First-principles data

Formula; Space group; Case; Theory; Remark; Result
AlF4Tl; C2/c, no. 15; -; r²SCAN; -; "√⟨u²⟩ per Cartesian component for Tl at 0 K 0.046 angstrom; √⟨u²⟩ per Cartesian component for Al at 0 K 0.044 angstrom; √⟨u²⟩ per Cartesian component for F at 0 K 0.064 angstrom"
glaserite-type BaMgNa2O8P2; P-3m1, no. 164; -; r²SCAN; -; "mh (∥ ab) 6.8 mₑ; hole effective mass along the c axis 2.6 mₑ"
C14H10O5; C2/c, no. 15; -; r2SCAN+rVV10; -; "distance to the convex hull 220 meV/atom; atomization energy per atom 5.35 eV atom⁻¹; theoretical density 1.54 g cm⁻³"
CaO2; C2/c, no. 15; -; r²SCAN; -; "phonon free energy Fph(50 K) 63 meV/atom; phonon free energy Fph(100 K) 62 meV/atom; phonon free energy Fph(200 K) 54 meV/atom; phonon free energy Fph(298 K) 38 meV/atom; phonon free energy Fph(600 K) -49 meV/atom; phonon free energy Fph(1000 K) -219 meV/atom"
AlTi4Si2N8; P63mc; -; r²SCAN; -; ΔHf -1.6 eV atom⁻¹
AuY2; Cmc21, no. 36; -; r²SCAN; -; ΔHf -0.6 eV atom⁻¹
YPtSn; P-62m; -; r²SCAN; -; "max. phonon frequency 197 cm^-1; average phonon wavenumber 121 cm^-1; first-moment Debye temperature 232 K; widest gap in the phonon density of states 0 cm^-1; zero-point energy (ZPE) 22.5 meV/atom; isochoric specific heat capacity (298 K) 0.180 J/g·K"
BrCa2Sb; P4/mmm, no. 123; -; SOGGA; -; lowest optical phonon frequency at Γ (imaginary shown as negative) 55.64 cm^-1
CuRbTe; P63/mmc, no. 194; -; GGA-PBEsol; -; "mh* (harmonic average over directions) 0.162 mₑ; modulus of rigidity (Hill average) 19.41 GPa; Young's modulus E in the Hill approximation 48.57 GPa; C11 83.19 GPa; C12 33.84 GPa"
V0.238Ti0.762Te2; P-3m1, no. 164; random solid solution; r2SCAN+rVV10; -; ΔHf -0.7 eV atom⁻¹
Cr2FeC2; Cmcm; -; r²SCAN; -; density of states at the Fermi level 0.58 per eV per atom
CaGeO3 wollastonite; -; germanium on the calcium site, Wyckoff position 2i (0.26, 0.43, 0.71), at the chemical potential limit that most favours the defect; r2SCAN with HSE06 band edges; further charges may be stable; "formation energy in the +2 charge state with the Fermi level at the valence band maximum -3.95 eV; formation energy in the +1 charge state with the Fermi level at the valence band maximum -1.04 eV; formation energy in the 0 charge state with the Fermi level at the valence band maximum 1.34 eV"
CsS4SiTb; P212121, no. 19; -; r2SCAN+rVV10; -; "Si a-axis RMS displacement at 298 K 0.100 angstrom; square root of the b-axis mean-square displacement of Si at 298 K 0.097 angstrom; 298 K rms displacement ⟨u_c²⟩^(1/2) of silicon atoms 0.106 angstrom; S a-axis RMS displacement at 298 K 0.113 angstrom; square root of the b-axis mean-square displacement of S at 298 K 0.111 angstrom; 298 K rms displacement ⟨u_c²⟩^(1/2) of sulfur atoms 0.113 angstrom"
SeTi2; P63/mmc, no. 194; using the Ti2Te cell parameters; BEEF-vdW; -; calculated bandgap 0.0 eV
amorphous In75Si25 oxide; -; -; r2SCAN+rVV10; "a learned potential made the glass; this method failed its lab check; its conductivities tend to be low"; 600 K thermal conductivity by the Allen-Feldman (AF) method 0.744 W/m-K
ScZrAu2Ga2; P-6m2; -; r²SCAN; -; "reflectivity for light of wavelength 450 nm 45 %; reflectivity for light of wavelength 550 nm 50 %; reflectivity for light of wavelength 633 nm 51 %; reflectivity for light of wavelength 650 nm 51 %"
B2 HgHo; -; -; r²SCAN; -; "average net Bader charge per Ho atom 1.56 e; average net Bader charge per Hg atom -1.56 e"
Sc2RuZn; P4/mmm; -; r²SCAN; -; "imaginary part of the interband dielectric function at 0.5 eV 38; imaginary part of the interband dielectric function at 0.75 eV 8.7; imaginary part of the interband dielectric function at 1 eV 8.2; imaginary part of the interband dielectric function at 1.25 eV 18; imaginary part of the interband dielectric function at 1.5 eV 16; imaginary part of the interband dielectric function at 2 eV 17"
As2Rb2Si; Ibam, no. 72; -; r2SCAN+rVV10; -; B0 24 GPa
LaSr2Zn3; Cmmm, no. 65; -; r²SCAN; -; cell volume per atom 28 Å^3/atom
CuS5Sc7; Cmcm, no. 63; -; r²SCAN; -; "mean Bader atomic volume of copper 32.0 Å3; mean Bader atomic volume of scandium 12.2 Å3; mean Bader atomic volume of sulfur 24.5 Å3"
HfZr3Cu4; Cm; -; r²SCAN; -; "reflectivity for light of wavelength 450 nm 43 %; reflectivity for light of wavelength 550 nm 55 %; reflectivity for light of wavelength 633 nm 61 %; reflectivity for light of wavelength 650 nm 62 %"
BHO2; P212121, no. 19; -; r²SCAN; -; calculated bandgap 7.7 eV
IrPt4Rh3; C2/m, no. 12; -; r²SCAN; -; "average net Bader charge per Rh atom 0.15 e; average net Bader charge per Ir atom 0.02 e; average net Bader charge per Pt atom -0.12 e"
Fe4GeP3Sr2; Amm2, no. 38; -; r²SCAN; -; theoretical density 5.13 g cm⁻³
K3NaO9Re2; P63/mmc, no. 194; -; r²SCAN; has imaginary modes; "high-frequency relative permittivity 3.03; real part of the refractive index 1.74; double refraction 0.062; sub-gap reflectivity R 0.073; αel 21.5 Å³ per formula unit; highest polar longitudinal optical phonon frequency 936 cm^-1"
Co4RhZr; F-43m, no. 216; -; r²SCAN; -; calculated bandgap 0.0 eV
layered perovskite K2O7SrTa2; -; -; DFT-LDA; doubtful: it includes the strain energy of another functional's geometry; ΔHf -3.1 eV atom⁻¹
rhombohedral BaBiO3; R-3; -; HSE12s; -; calculated bandgap 1.0 eV
Mg2PtZn6; P-3m1, no. 164; -; r²SCAN; -; "hyperbolic bandwidth 0.00 eV; avg. Im ε_inter for λ from 800 to 2500 nm 65"
Cs2F12RbV3; P-1, no. 2; -; r2SCAN+U; -; "band-gap shift per unit pressure -33.7 meV/GPa; calculated band gap volume deformation potential 1.04 eV; calculated aV (lowest direct gap) 1.02 eV; d ln M/d ln V 0.01; modulus of hydrostatic compression 30.8 GPa"
Fm-3m TbTe(100) on Fm-3m HfO2(111); -; -; r2SCAN+rVV10; this method failed a lab check: work of separation; work of separation W_sep 0.48 J m-2